Calculated properties

compound & space group & method & result \\
\hline
cesium potassium nickel arsenide CsKNi₃As₃ & Amm2, #38 & r²SCAN+rVV10 & cell volume V 724.2 Å³; number of atoms in the cell 32 \\
Nb₅CN₄ & R3̄m, #166 & DFT (LDA) & cell volume V (hexagonal axes) 316.0 Å³; number of formula units Z 3 \\